Compound & Space group & Theory & Unscreened plasma energy of the conduction electrons [eV] & Unscreened plasma energy (minimum over polarisation directions) [eV] & Lowest bulk plasmon energy [eV] & Q_LSP (−ε′/ε″) at 633 nm & Solar energy absorption of an opaque layer [%] & Visible transmittance T_vis at a film thickness of 10 nm [%] \\
\hline
Ca2Ni2Ag & Immm & DFT-r2SCAN & 4.01 & 3.66 & 7.41 & 0.07 & 43 & 29 \\